## BeCN2 (I-4m2, No. 119), V(N)
r²SCAN with HSE06 band edges results
number of unpaired electrons in the +1 charge state: 0.00
number of unpaired electrons in the 0 charge state: 1
number of unpaired electrons in the -2 charge state: 1
number of unpaired electrons in the -3 charge state: 0.00

## SnVO2 (C2/m, No. 12)
r²SCAN+U results
magnitude of the V spin magnetic moment with spin-orbit coupling: 1.54 μB

## Ta2Co (I4/mcm, No. 140), +2% (110) biaxial strain, out-of-plane dimension fixed
DFT-PBEsol results
remark: without LO-TO splitting
ω_max(Γ): 303 1/cm

## Hf4MnFeIr2 (P4/nmm), 2 + 2 superlattice
SevenNet-0 (machine-learned potential) results
polycrystalline shear modulus in the Voigt-Reuss-Hill approximation: 15.03 GPa
Young's modulus (Voigt–Reuss–Hill average): 43.82 GPa
Hill-averaged Poisson ratio: 0.458
longitudinal sound velocity v_l (polycrystalline): 3.574 km/s
transverse sound velocity v_t of the polycrystalline aggregate: 1.000 km/s
θ_D from elastic constants: 132.9 K

## Zn5S2Se3 (Imm2), +1.2% uniaxial strain along [010]
MACE-MPA-0 (machine-learned potential) results
volume: 22 Å³/atom

## high-pressure clinoenstatite (magnesium metasilicate) (C2/c, No. 15)
DFT-r2SCAN results
electron Fröhlich coupling constant: 1.87
E_b (electron polaron): 164 meV
polaronic electron mass: 0.61 m0
Fröhlich polaron coupling constant for holes: 5.42
polaronic binding energy of a hole: 510 meV
effective longitudinal optical phonon frequency: 86 meV

## Y2RhIr (Fm-3m)
DFT-r2SCAN results
imaginary part of the interband dielectric function at 0.5 eV: 109
imaginary part of the interband dielectric function at 0.75 eV: 59
imaginary part of the interband dielectric function at 1 eV: 44
imaginary part of the interband dielectric function at 1.25 eV: 26
imaginary part of the interband dielectric function at 1.5 eV: 18
imaginary part of the interband dielectric function at 2 eV: 9.5

## Ba3PTe (P2_1/m, No. 11)
r²SCAN+rVV10 results
average Bader volume per Ba atom: 39.0 Å3
average Bader volume per P atom: 44.6 Å3
average Bader volume per Te atom: 56.9 Å3

## LuCdSn (I4/mmm, No. 139)
DFT-r2SCAN results
imaginary part of the interband dielectric function at 0.5 eV: 28
imaginary part of the interband dielectric function at 0.75 eV: 28
imaginary part of the interband dielectric function at 1 eV: 29
imaginary part of the interband dielectric function at 1.25 eV: 29
imaginary part of the interband dielectric function at 1.5 eV: 20
imaginary part of the interband dielectric function at 2 eV: 21

## Ta6VPd (I4/mmm, No. 139)
DFT-r2SCAN results
EFG tensor eigenvalue V_zz for V: -6.73 ×10²¹ V/m²
η of the EFG at V: 0.04
V NQCC (absolute value): 8.46 MHz
highest ν_NQR(V): 1.81 MHz
EFG tensor eigenvalue V_zz for Pd: -1.41 ×10²¹ V/m²
η of the EFG at Pd: 0.03

## Sr2ZrTiO6 (Pm)
AM05 results
mean high-frequency relative permittivity: 3.410
directionally averaged long-wavelength refractive index: 1.847

## HfTiCoIr (F-43m)
DFT-r2SCAN results
DOS(E_F) (with SOC): 0.57 per eV per atom
cohesive energy per atom with spin-orbit coupling (SOC): 6.14 eV per atom

## a-AsSeS (atomic ratio As:Se:S = 7:60:33)
r²SCAN+rVV10 results
remark: a learned potential made the glass; this method failed its lab check; its conductivities tend to be low
Allen-Feldman thermal conductivity at 300 K: 0.121 W m⁻¹ K⁻¹
α(300 K): 0.0950 mm²/s

## a-SiO2, Pt(Si), mean across sites
DFT-HSE06 results
remark: this method failed its lab check; a learned potential made the glass; HSE06 spreads holes too much in silica
U_eff (q = 0): 2.37 eV
U_eff (q = -1): 1.72 eV

## Sr2Zr3O8 (C2/m, No. 12), n-type conduction
HSE06 + spin-orbit coupling results
Seebeck coefficient at 300 K and a carrier concentration of 1e+18 cm⁻³: -540 uV/K
Seebeck coefficient at 300 K and a carrier concentration of 1e+19 cm⁻³: -344 uV/K
Seebeck coefficient at 300 K and a carrier concentration of 1e+20 cm⁻³: -161 uV/K
Seebeck coefficient at 300 K and a carrier concentration of 1e+21 cm⁻³: -51 uV/K

## Sr2LaUO6 (P21/c)
r²SCAN+U results
NN U–O separation: 2.14 Å
NN La–O separation: 2.39 Å
NN Sr–O separation: 2.50 Å